With PET-MAD-S 1.6 (machine-learned potential), we obtain for LiBSe2 (P3m1, No. 156) a unit cell volume of 73.48 Å³ and a number of atoms in the cell of 4.
Calculations on LiLa2FeO6 (I-42m) with r²SCAN+U yield a unit cell volume (Z = 2) of 288.2 Å³ and a volume per atom of 14.41 Å³.
With r2SCAN meta-GGA, we obtain for InB2As2Sb (Imm2, No. 44) a unit cell volume of 225.5 Å³, a number of formula units Z of 2 and a volume per atom of 18.79 Å³.
Calculations on Bi5In2O12 (C2/m) with r2SCAN meta-GGA yield a unit cell volume (Z = 2) of 549.9 Å³ and a volume per atom of 14.47 Å³.
Calculations on Ca4ZnSn2 (R-3m) with DFT (PBEsol) yield a unit cell volume (hexagonal axes, Z = 3) of 621.5 Å³ and a volume per atom of 29.60 Å³.
With vdW-DF, we obtain for Rh2Pt (R32, No. 155) a unit cell volume (hexagonal axes, Z = 6) of 276.5 Å³.
Calculations on Sc2OsSn (P4/mmm, No. 123) with r2SCAN meta-GGA yield a unit cell volume (4 atoms) of 79.60 Å³ and a volume per atom of 19.90 Å³.
With MACE-MPA-0 (machine-learned potential), we obtain for sodium bismuth disulfide (R-3m, No. 166) a unit cell volume (hexagonal axes, Z = 3) of 293.9 Å³ and a volume per atom of 24.49 Å³.
With HSE06 hybrid DFT, we obtain for Sr2PdZn (R3m, No. 160) a unit cell volume (hexagonal axes) of 408.8 Å³ and a number of atoms in the cell of 12.
Calculations on MgZrCuAg (F-43m, No. 216) with DFT (PBEsol) yield a unit cell volume (Z = 4) of 274.8 Å³.
Calculations on ScHfAg2 (P4/mmm, No. 123) with DFT (PBEsol) yield a unit cell volume of 76.48 Å³, a number of atoms in the cell of 4 and a volume per atom of 19.12 Å³.
With r2SCAN meta-GGA, we obtain for SrIr2Ga3 (P6/mmm, No. 191) a unit cell volume of 110.0 Å³, a number of formula units Z of 1 and a volume per atom of 18.33 Å³.
With DFT-LDA, we obtain for Ta3Ge (I-4, No. 82) a unit cell volume (Z = 8) of 531.8 Å³.
With r2SCAN meta-GGA, we obtain for TaNb2CN2 (P-6m2, No. 187) a unit cell volume of 66.22 Å³, a number of atoms in the cell of 6 and a volume per atom of 11.04 Å³.
With MACE-MPA-0 (machine-learned potential), we obtain for Pt2Pd3 (Immm, No. 71) a unit cell volume of 154.4 Å³ and a number of atoms in the cell of 10.
With HSE06 hybrid DFT, we obtain for La2Ni2GaAs (P-6m2, No. 187) a unit cell volume of 126.6 Å³, a number of formula units Z of 1 and a volume per atom of 21.09 Å³.
With PET-MAD-S 1.6 (machine-learned potential), we obtain for Ta2Nb2C2TeS (Pmm2) a unit cell volume of 119.1 Å³ and a number of formula units Z of 1.
With vdW-DF-cx, we obtain for Fe2As2O7 (C2/m, No. 12) a unit cell volume of 270.9 Å³ and a number of formula units Z of 2.
With DFT (PBE), we obtain for La2Ni4GeP3 (P4mm, No. 99) a unit cell volume of 159.5 Å³ and a number of atoms in the cell of 10.
Calculations on K2Li4BiAs (Pmm2, No. 25) with HSE06 hybrid DFT yield a unit cell volume (Z = 1) of 209.4 Å³ and a volume per atom of 26.17 Å³.
Calculations on KCaAs (P4/nmm) with DFT (PBEsol) yield a unit cell volume (6 atoms) of 195.0 Å³.
With r2SCAN meta-GGA, we obtain for CaZr2SeO8 (Cmmm, No. 65) a unit cell volume (24 atoms) of 290.7 Å³.
Calculations on Ti3Mn2FeN (F-43m, No. 216) with r2SCAN meta-GGA yield a unit cell volume of 1398 Å³ and a number of atoms in the cell of 112.
With r2SCAN meta-GGA, we obtain for In4AlP3As2 (Imm2, No. 44) a unit cell volume of 511.0 Å³, a number of formula units Z of 2 and a volume per atom of 25.55 Å³.
With DFT (PBEsol), we obtain for Sb2GeO5 (Cmc21, No. 36) a unit cell volume (Z = 4) of 447.9 Å³.
Calculations on InAl5P4Sb2 (P3m1, No. 156) with PET-MAD-S 1.6 (machine-learned potential) yield a unit cell volume (Z = 1) of 287.6 Å³.
With r²SCAN+rVV10, we obtain for Sr2CuGeSi2 (Pmm2) a unit cell volume of 136.1 Å³ and a number of atoms in the cell of 6.
With MACE-MPA-0 (machine-learned potential), we obtain for CaSc2Ni (P4/mmm) a unit cell volume (4 atoms) of 93.79 Å³.
Calculations on Y6C3Te2 (C2/m, No. 12) with r2SCAN meta-GGA yield a unit cell volume (22 atoms) of 516.8 Å³.
Calculations on TiSnSe4 (I-4m2) with MACE-MPA-0 (machine-learned potential) yield a unit cell volume (Z = 2) of 349.6 Å³ and a volume per atom of 29.13 Å³.
Calculations on La3YP4 (Pm-3m, No. 221) with DFT (PBEsol) yield a unit cell volume of 204.5 Å³ and a number of formula units Z of 1.
Calculations on HfNi2Ga (Immm, No. 71) with DFT (PBEsol) yield a unit cell volume of 108.1 Å³ and a number of atoms in the cell of 8.